Task: estimate the r2SCAN+rVV10 result for C7H12AgNO3S (space group No. 5).
Answer: occupation n_4d per Ag atom 9.9, centre of gravity of the occupied Ag 4d states with respect to the top of the valence band -2.28 eV, occupation n_2p per C atom 2.7, centre of gravity of the occupied C 2p states with respect to the top of the valence band -5.81 eV, occupation n_2p per O atom 4.7 and centre of gravity of the occupied O 2p states with respect to the top of the valence band -3.61 eV

Q: What does r2SCAN+U give for CdNi(SO4)2 (space group No. 164)?
A: The energy above the hull (EAH) is 70 meV per atom and the density is 4.19 g/cm3.

Task: estimate the r2SCAN+rVV10 result for Ba2BiFeS5 (space group No. 62).
Answer: average Bader volume of Ba 26.4 Å3, average Bader volume of Bi 23.3 Å3, average Bader volume of Fe 11.3 Å3 and average Bader volume of S 30.0 Å3

Q: What does r2SCAN give for Zr4GaSn (space group No. 124)?
A: The computed band gap with SOC is 0.00 eV.

Q: What does r2SCAN with HSE06 band edges give for the point defect Er_Ta in beta-tantalum oxynitride (space group No. 14) (remark: 4f levels left out)?
A: The (+/4+) CTL above the VBM is 0.71 eV and the (+/4+) CTL below the CBM is 2.41 eV.

Q: What does r2SCAN+rVV10 give for the (110) surface of BeCdSn2As4 (space group I-42m) (ending in half a plane of As over BeCdAs2)?
A: The work function is 4.87 eV.

Q: What does r2SCAN+rVV10 with HSE06 band edges give for W(111) [Im-3m] on hexagonal MoSe2(0001) (remark: this method failed a lab check: a barrier's change between two metals on one substrate)?
A: The n-type Schottky barrier is 0.72 eV and the p-type Schottky barrier is 0.69 eV.

Q: What does r2SCAN give for CaReN2 (space group No. 123)?
A: The imaginary part of the interband dielectric function at 0.5 eV is 15, the imaginary part of the interband dielectric function at 0.75 eV is 7.3, the imaginary part of the interband dielectric function at 1 eV is 8.2, the imaginary part of the interband dielectric function at 1.25 eV is 9.4, the imaginary part of the interband dielectric function at 1.5 eV is 5.7 and the imaginary part of the interband dielectric function at 2 eV is 14.

Q: What does r2SCAN give for Na2Pb2Ge2O7 (space group No. 147)?
A: The occupation n_6s per Pb atom is 1.7, the centre of gravity of the occupied Pb 6s states with respect to the top of the valence band is -5.47 eV, the occupation n_6p per Pb atom is 1.1, the centre of gravity of the occupied Pb 6p states with respect to the top of the valence band is -2.47 eV, the occupation n_4s per Ge atom is 0.5 and the centre of gravity of the occupied Ge 4s states with respect to the top of the valence band is -7.01 eV.

Q: What does r2SCAN+rVV10 give for FeAuF5 (space group C2/c)?
A: The E_form is -1.88 eV per atom.

Task: estimate the r2SCAN+rVV10 result for C8H10Ag2N6O4S (space group No. 15).
Answer: energy above the hull (EAH) 191 meV per atom, cohesive energy Ec 4.65 eV per atom and density 2.81 g/cm3

Q: What does r2SCAN give for recoil-free γ-ray resonance absorption by neptunium-237 in CsBa2NpO5 (space group No. 71)?
A: The δIS (Np, rel. to NpAl2) is -37 mm/s.

Q: What does r2SCAN shifted to the HSE06 gap + spin-orbit coupling give for Cs2Pb2Br5F (space group Amm2)?
A: The computed absorption onset relative to the band gap is 0.10 eV, the direct absorption onset at α = 10 μm⁻¹ is 2.87 eV, the direct contribution to the absorption coefficient at 589 nm is 2.6 per μm and the ideal solar cell efficiency η (thickness L = 0.5 μm, direct absorption) is 25.4 %.

Q: What does HSE06 + spin-orbit coupling give for electrons in AgBi2CuO2Se2 (space group P-4m2)?
A: The thermoelectric power at room temperature and a carrier density of 1e+18 cm⁻³ is -312 uV/K, the thermoelectric power at room temperature and a carrier density of 1e+19 cm⁻³ is -142 uV/K and the thermoelectric power at room temperature and a carrier density of 1e+20 cm⁻³ is -62 uV/K.

Task: estimate the HSE06 result for SrMgAg2 (space group R-3m).
Answer: ΘD (elastic) 201.9 K

Task: estimate the r2SCAN+rVV10 result for CsRb2AlSb2 (space group No. 72).
Answer: centre of gravity of the occupied Sb 5s states with respect to the top of the valence band -8.26 eV, occupation n_5p per Sb atom 4.3 and centre of gravity of the occupied Sb 5p states with respect to the top of the valence band -1.30 eV

Task: estimate the r2SCAN result for the (100) surface of LaCoSb2 (space group P4/nmm) (8.7 Å film).
Answer: net magnetization 0.29 μB per atom

Q: What does r2SCAN+U give for CoInGaO4 (space group No. 74)?
A: The energy above the hull (EAH) is 42 meV per atom and the density is 6.40 g/cm3.

Q: What does QSGW with the vertex give for B1 strontium selenide (r2SCAN+rVV10 optimized structure)?
A: The computed band gap is 4.13 eV.
In the lab, it shows an optical gap of 3.73 eV (NaCl type, 300 K, absorption edge).

Q: What does HSE06 + spin-orbit coupling give for OsPS (space group No. 14)?
A: The intrinsic Seebeck coefficient at 900 K with DOS scattering is -354 uV/K.

Q: What does PBEsol give for TaMo6 (space group No. 139) (remark: without LO-TO splitting)?
A: The ω_max(Γ) is 269 cm^-1.

Task: estimate the PBEsol result for Ag4MoWO8 (space group No. 216).
Answer: volume 14.1 Å³ per atom

Task: estimate the r2SCAN+U result for Na2CePuBr8 (space group P2/m).
Answer: Na-site Vzz 0.58 ×10²¹ V/m², ηQ(Na) 0.28, absolute value of the nuclear quadrupole coupling constant of sodium 1.47 MHz and highest-frequency Na NQR line 0.745 MHz

Q: What does r2SCAN give for RuPt2Al3 (space group No. 123)?
A: The unscreened Drude plasma energy is 5.89 eV, the lowest principal unscreened plasma frequency is 4.00 eV, the energy of the lowest plasmon mode is 20.69 eV, the negative of the ratio of the real to the imaginary part of the permittivity at 633 nm is 0.37, the solar absorptance at zero transmittance is 40 % and the daylight transmission at 10 nm thickness is 34 %.

Task: estimate the r2SCAN result for BiF3 (space group P63/mmc).
Answer: energy above the hull (EAH) 40 meV per atom, cohesive energy Ec 3.80 eV per atom, density 8.57 g/cm3 and formation energy with SOC -2.413 eV per atom
In the lab, BiF3 (phase not stated) shows a cohesive energy of 3.47 eV per atom (heats of formation), a density of 8.25 g/cm³ (293 K) and a formation enthalpy of -910.8 kJ/mol, or -2.36 eV/atom (298 K).

Task: estimate the r2SCAN+rVV10 result for RbCrP2Se5S2 (space group No. 5).
Answer: conduction-band effective mass 3.90 m_e

Q: What does HSE06 give for Ag2InGaTe2Se2 (space group No. 5)?
A: The computed Eg (direct) is 1.14 eV.

Task: estimate the HSE06 result for the point defect Fe_Zn in 4H-zinc(II) sulfide (Wyck. 2a, frac. coords. 0 0 0).
Answer: E_ZPL (electron capture, initial charge +1) 2.79 eV, structural relaxation energy after a defect of charge +1 captures an electron 0.33 eV, avg. phonon energy (e⁻ capture at q = +1) 38 meV and emission peak energy for radiative electron capture in charge state +1 2.46 eV

Q: What does r2SCAN+rVV10 shifted to the HSE06 gap give for In2(N2H6)F8·2H2O (space group No. 2)?
A: The n∞ is 1.48, the high-frequency dielectric constant is 2.18, the optical constant n at 589 nm is 1.49, the zero-frequency electronic birefringence Δn(0) is 0.033, the birefringence value (Δn) at λ = 589 nm is 0.033 and the Vd is 86.

Q: What does r2SCAN give for SrPt2In3 (space group No. 63)?
A: The occupation n_5d per Pt atom is 9.1, the EF-referenced center of mass of the occupied Pt 5d partial DOS is -3.45 eV, the occupation n_5s per In atom is 1.2, the EF-referenced center of mass of the occupied In 5s partial DOS is -6.05 eV, the occupation n_5p per In atom is 2.2 and the EF-referenced center of mass of the occupied In 5p partial DOS is -3.36 eV.

Task: estimate the r2SCAN result for CaLaCu (space group Cmcm).
Answer: E_form -0.09 eV per atom

Task: estimate the r2SCAN result for Ti6Mn5Co (space group Immm).
Answer: average Bader charge of Ti 1.15 e, average Bader charge of Mn -1.09 e and average Bader charge of Co -1.46 e